First-principles data

| formula | space group | method | minimum first-shell distance around P [Å] | maximum first-shell P–neighbour separation r$_{max}$ [Å] |
|---|---|---|---|---|
| BaNbP$_2$O$_8$ | C2/m, #12 | r2SCAN | 1.509 | 1.550 |